With DFT (r2SCAN), we obtain for Co3Ga3Ge (space group R-3m) a cell volume (hexagonal axes) of 271.9 Å³, a number of atoms in the cell of 21 and a volume per atom of 12.95 Å³.
Calculations on Ag4CuGaAs (space group P4/mmm) with DFT (r2SCAN) yield a cell volume (Z = 1) of 122.2 Å³.
Calculations on CaCu2Ge2 (space group I4/mmm) with PET-OMat-S (machine-learned potential) yield a cell volume of 176.5 Å³ and a number of formula units Z of 2.
With DFT (r2SCAN), we obtain for Ba6Mo5O20(AsO4) (space group P-1) a cell volume (Z = 2) of 1201 Å³ and a volume per atom of 16.68 Å³.
With DFT (r2SCAN), we obtain for WMoO6 (space group P4/nmm) a cell volume (16 atoms) of 225.3 Å³ and a volume per atom of 14.08 Å³.
With DFT-PBE, we obtain for Mg2SnSiN4 (space group P21) a cell volume of 198.7 Å³ and a number of formula units Z of 2.
Calculations on Au3As (space group Pm-3m) with DFT-PBEsol yield a cell volume (4 atoms) of 114.4 Å³.
With SevenNet-0 (machine-learned potential), we obtain for Hf3ZrN2 (space group Amm2) a cell volume of 189.3 Å³ and a number of atoms in the cell of 12.
Calculations on VSSe (space group Cm) with rev-vdW-DF2 yield a cell volume of 220.4 Å³, a number of atoms in the cell of 12 and a volume per atom of 18.37 Å³.
Calculations on NiPtSn2 (space group P-3m1) with DFT (r2SCAN) yield a cell volume of 74.48 Å³ and a number of formula units Z of 1.
Calculations on chromium metaphosphate (space group C2/c) with r²SCAN+U yield a cell volume (52 atoms) of 637.5 Å³.
Calculations on Cu2Mo2S5 (space group P-1) with r²SCAN+rVV10 yield a cell volume (72 atoms) of 1227 Å³.
Calculations on potassium gallium hydride (space group I41/amd) with r²SCAN+rVV10 yield a cell volume of 342.5 Å³, a number of formula units Z of 4 and a volume per atom of 14.27 Å³.
With vdW-DF-cx, we obtain for fluorite-type PtGa2 a cell volume (12 atoms) of 213.9 Å³ and a volume per atom of 17.82 Å³.
Calculations on CoPtNi2Si4 (space group Pm) with DFT-PBE yield a cell volume of 103.2 Å³ and a number of atoms in the cell of 8.
Calculations on AlSe (space group R3m) with r²SCAN+rVV10 yield a cell volume (hexagonal axes, 12 atoms) of 299.8 Å³ and a volume per atom of 24.98 Å³.
With DFT (LDA), we obtain for YZn2Al2 (space group Fmmm) a cell volume of 344.4 Å³ and a number of formula units Z of 4.
Calculations on LiHg2GaSe4 (space group Pna21) with DFT (r2SCAN) yield a cell volume of 838.4 Å³ and a number of formula units Z of 4.
Calculations on Zn4Se2STe (space group Pm) with DFT-PBEsol yield a cell volume of 182.9 Å³ and a number of atoms in the cell of 8.
With hybrid DFT (HSE06), we obtain for BeAu2 (space group I4/mmm) a cell volume of 85.59 Å³ and a number of atoms in the cell of 6.
Calculations on SrAu4Zn6 (space group P-6m2) with DFT (r2SCAN) yield a cell volume of 200.2 Å³, a number of atoms in the cell of 11 and a volume per atom of 18.20 Å³.
Calculations on LiCuO2 (space group R-3m) with r²SCAN+U yield a cell volume (hexagonal axes) of 102.6 Å³ and a number of atoms in the cell of 12.
Calculations on Li2AgPO4 (space group I-42m) with DFT-PBEsol yield a cell volume of 172.7 Å³, a number of formula units Z of 2 and a volume per atom of 10.79 Å³.
With SCAN, we obtain for InGa2Al3PN5 (space group Cm) a cell volume of 311.1 Å³ and a number of formula units Z of 2.
With DFT-PBEsol, we obtain for LiMo2O4 (space group Fd-3m) a cell volume (56 atoms) of 568.4 Å³ and a volume per atom of 10.15 Å³.
Calculations on lutetium monotelluride (space group P-6m2) with DFT (LDA) yield a cell volume of 51.37 Å³ and a number of formula units Z of 1.
With DFT (r2SCAN), we obtain for cubic silver(I) oxide a cell volume of 107.6 Å³ and a number of atoms in the cell of 6.
Calculations on YAgTe2 (space group P-3m1) with DFT-PBEsol yield a cell volume (Z = 1) of 109.1 Å³.
Calculations on Hf3Si2 (space group P4/mbm) with DFT (r2SCAN) yield a cell volume of 179.1 Å³ and a number of atoms in the cell of 10.
With PET-OMat-S (machine-learned potential), we obtain for La3Au4Sn2 (space group C2/m) a cell volume of 463.1 Å³ and a number of formula units Z of 2.
Calculations on fcc Ir (space group Fm-3m) with PW91 yield a cell volume (4 atoms) of 57.90 Å³.
Calculations on Co2PtNiSi4 (space group Pm) with GFN1-xTB (tight binding) (remark: doubtful: it relaxed to a cell whose proportions differ from the given one's by over 8%) yield a cell volume of 109.1 Å³, a number of formula units Z of 1 and a volume per atom of 13.64 Å³.